Q: What does the study of a defect (r2SCAN, against HSE06's band edges) give for a Na_Cd center in Cd₂GeSiP₄ (space group I4̄)?
A: The formation energy of the defect with the Fermi level at mid-gap, under growth conditions that favour it is 0.86 eV.

Q: What does the study of a defect (r2SCAN, against HSE06's band edges) give for interstitial Br in SiP2O7 (space group P63/m)?
A: The formation energy of the defect with the Fermi level at mid-gap, under growth conditions that favour it is 3.70 eV and the midgap interstitial formation energy E_form relative to the elemental phase is 2.62 eV.

Task: estimate the the study of a defect (r2SCAN, against HSE06's band edges, with one trapped carrier's self-interaction removed) result for interstitial Zn in In2WO6 (space group P212121).
Answer: formation energy of the defect with the Fermi level at mid-gap, under growth conditions that favour it -0.41 eV and midgap interstitial formation energy E_form relative to the elemental phase -1.71 eV

Q: What does the study of a defect (r2SCAN, against HSE06's band edges) give for an Auᵢ center in BaBeO₂ (space group Cmcm)?
A: The formation energy of the defect with the Fermi level at mid-gap, under growth conditions that favour it is 1.27 eV and the Au_i formation energy (E_F at midgap, elemental Au reference) is 1.27 eV.

Q: What does the study of a defect (r2SCAN, against HSE06's band edges) give for an Agᵢ center in bismuth orthoniobate (space group Pnna)?
A: The formation energy of the defect with the Fermi level at mid-gap, under growth conditions that favour it is 2.35 eV and the midgap interstitial formation energy E_form relative to the elemental phase is 2.35 eV.

Q: What does the study of a defect (r2SCAN, against HSE06's band edges) give for a Sᵢ center in hafnium titanate (space group P1̄)?
A: The formation energy of the defect with the Fermi level at mid-gap, under growth conditions that favour it is 4.29 eV and the midgap interstitial formation energy E_form relative to the elemental phase is 4.29 eV.

Task: estimate the the study of a defect (r2SCAN, against HSE06's band edges) result for a Hᵢ center in magnesium telluride (space group Fm3̄m).
Answer: formation energy of the defect with the Fermi level at mid-gap, under growth conditions that favour it 1.59 eV

Task: estimate the the study of a defect (r2SCAN+rVV10, against HSE06's band edges) result for interstitial C in Cu2HgSiTe2Se2 (space group C2).
Answer: formation energy of the defect with the Fermi level at mid-gap, under growth conditions that favour it 3.87 eV and midgap interstitial formation energy E_form relative to the elemental phase 3.55 eV

Task: estimate the the study of a defect (r2SCAN, against HSE06's band edges) result for a Ni_Cu center in CaYCuHgO₄ (space group P2/m).
Answer: formation energy of the defect with the Fermi level at mid-gap, under growth conditions that favour it 1.09 eV

Task: estimate the the study of a defect (r2SCAN+rVV10, against HSE06's band edges, with one trapped carrier's self-interaction removed) result for a Sb_Te center in CdBeTe₂ (space group I4̄2d).
Answer: formation energy of the defect with the Fermi level at mid-gap, under growth conditions that favour it 0.23 eV

Q: What does the study of a defect (r2SCAN, against HSE06's band edges) give for a Sbᵢ center in pyrochlore scandium pyrosilicate?
A: The formation energy of the defect with the Fermi level at mid-gap, under growth conditions that favour it is 10.20 eV and the midgap interstitial formation energy E_form relative to the elemental phase is 10.20 eV.

Task: estimate the the study of a defect (r2SCAN, against HSE06's band edges) result for a Brᵢ center in GaAlAsP (space group R3m).
Answer: formation energy of the defect with the Fermi level at mid-gap, under growth conditions that favour it 4.53 eV and midgap interstitial formation energy E_form relative to the elemental phase 3.31 eV